hexagonal ZrBeC in P6₃/mmc, No. 194 / phonons alone in PBEsol, at 300 K / electron mean free path at 300 K 34.1 nm
tetragonal Pd₅CdSb in P4/mmm, No. 123 / the Boltzmann equation for a metal (on r2SCAN's electron-phonon coupling, with PBEsol's spin-orbit correction) / electron mean free path at 300 K 21.7 nm / r2SCAN electron-phonon resistivity at 300 K, SOC-corrected where applicable 7.58 uOhm cm / line resistivity at 8 nm linewidth and 300 K (square cross-section, r2SCAN with any spin-orbit coupling correction) 19.9 uOhm cm / electron transport relaxation time τ_tr at 300 K (Drude model, r2SCAN, incl. any SOC correction) 25.3 fs / resistivity anisotropy ρ_max/ρ_min (r2SCAN, with any spin-orbit correction) 1.22 / minimum over directions of the phonon-limited resistivity ρ at 300 K (r2SCAN, with SOC correction if any) 6.67 uOhm cm